Simulation summary

SrPt2Sn2 [No. 12] | r2SCAN meta-GGA | density of states at the Fermi level with spin-orbit coupling 0.33 per eV per atom
ScIr5Al4 [No. 123] | r2SCAN meta-GGA | density of states at the Fermi level with spin-orbit coupling 0.34 per eV per atom | E_coh (SOC) 6.06 eV per atom
CsRb3KHg [No. 11] | r2SCAN meta-GGA | density of states at the Fermi level with spin-orbit coupling 0.67 per eV per atom
Na2Ni2USe4 [No. 2] | r2SCAN meta-GGA | density of states at the Fermi level with spin-orbit coupling 0.30 per eV per atom
La8CoSn2 [No. 12] | r2SCAN meta-GGA | density of states at the Fermi level with spin-orbit coupling 0.80 per eV per atom
SrSnGe [No. 194] | r2SCAN meta-GGA | density of states at the Fermi level with spin-orbit coupling 0.13 per eV per atom
Eu2BiS4 [No. 62] | r2SCAN meta-GGA | density of states at the Fermi level with spin-orbit coupling 1.14 per eV per atom
Hf6AuAl2 [No. 189] | r2SCAN meta-GGA | density of states at the Fermi level with spin-orbit coupling 0.66 per eV per atom
Hf2TaFe [P4/mmm] | r2SCAN meta-GGA | density of states at the Fermi level with spin-orbit coupling 0.77 per eV per atom | E_coh (SOC) 6.03 eV per atom
CaPt2B2C [No. 139] | r2SCAN meta-GGA | density of states at the Fermi level with spin-orbit coupling 0.14 per eV per atom | E_coh (SOC) 5.98 eV per atom
NbNi4Ir [F-43m] | r2SCAN meta-GGA | density of states at the Fermi level with spin-orbit coupling 0.62 per eV per atom | E_coh (SOC) 5.46 eV per atom
Ba3LaAu4 [No. 6] | r2SCAN meta-GGA | density of states at the Fermi level with spin-orbit coupling 0.72 per eV per atom